Simulation summary

- Hf2Cu (space group Fd-3m): DFT (PBE) conventional cell volume (Z = 8) 497.6 Å³
- Zr2Si6C5Ge3 (space group P3m1): DFT (PBE) cell volume V (16 atoms) 236.7 Å³
- Au3Ag4In5 (space group Cm): SevenNet-0 (machine-learned potential) unit-cell volume 505.3 Å³, number of atoms in the cell 24, volume per atom 21.05 Å³
- KTl2AlF6 (space group Fm-3m): DFT (r2SCAN) unit cell volume (40 atoms) 648.4 Å³
- ZnGeO3 (space group Ibam): MACE-MPA-0 (machine-learned potential) unit cell volume 585.3 Å³, number of atoms in the cell 40
- Cs3SrAg2(SCN)7 (space group I-42m): DFT (r2SCAN) unit-cell volume (108 atoms) 2490 Å³
- C12H11N3O4 (space group P21): r2SCAN+rVV10 unit cell volume 561.0 Å³, number of formula units Z 2
- In3AlAsSb3 (space group Amm2): hybrid DFT (HSE06) volume of the conventional unit cell (16 atoms) 510.0 Å³
- Mg3BeH4F4 (space group C2): DFT (r2SCAN) cell volume V 439.1 Å³, number of atoms in the cell 24, volume per atom 18.30 Å³
- Tl2Ge2O7 (space group Fd-3m): DFT (r2SCAN) volume of the unit cell (88 atoms) 975.0 Å³, volume per atom 11.08 Å³
- Gd(HSO4)3 (space group P63): DFT (r2SCAN) volume of the unit cell 431.3 Å³, number of atoms in the cell 38
- V2B3 (space group Cmcm): PET-OMat-S (machine-learned potential) volume of the unit cell (Z = 4) 167.0 Å³
- Be4Se3S (space group Amm2): DFT (r2SCAN) unit cell volume (16 atoms) 275.9 Å³
- Ta3WCN3 (space group Pmm2): DFT (r2SCAN) volume of the conventional unit cell (Z = 1) 85.52 Å³, volume per atom 10.69 Å³
- pyrochlore Y2Zr2O7: SevenNet-0 (machine-learned potential) unit cell volume 1192 Å³, number of formula units Z 8
- Hf2MoO6 (space group P-1): r2SCAN+U unit cell volume 100.6 Å³, number of formula units Z 1